crystal	space group	theory	result
Na3AlZrBr10	R3m	DFT (r2SCAN)	volume of the conventional unit cell (hexagonal axes, 45 atoms) 1585 Å³
Ag3 Zr4	I4/mmm	DFT (r2SCAN)	unit cell volume (Z = 2) 288.6 Å³
Fe3 Mn1 Ni1 Pd1	Pm	DFT-PBEsol	unit cell volume 69.46 Å³; number of formula units Z 1
LiSrTl	P63/mmc	DFT-PBEsol	unit cell volume 170.7 Å³; number of formula units Z 2; volume per atom 28.45 Å³
ordered Sc0.25In0.75N	P-43m	rSCAN	conventional cell volume (8 atoms) 122.4 Å³; volume per atom 15.30 Å³
Ga1 In1 O3	R32	DFT (LDA)	unit-cell volume (hexagonal axes) 330.6 Å³; number of formula units Z 6
tetragonal scheelite BVO	I4_1/a	hybrid DFT (HSE06)	unit cell volume (24 atoms) 303.6 Å³
yttrium indium oxide	R3c	DFT (LDA)	unit cell volume (hexagonal axes) 395.7 Å³; number of atoms in the cell 30; volume per atom 13.19 Å³